Formula	Symmetry	Theory	Near-Fermi-level density of states (DOS, window half-width ≈ 0.2 eV) [states/eV per atom]
CaCuGaAl2	I4mm	DFT-HSE06	0.323
Ga2 Ni1 Sc2	Amm2, No. 38	vdW-DF3-opt1	0.672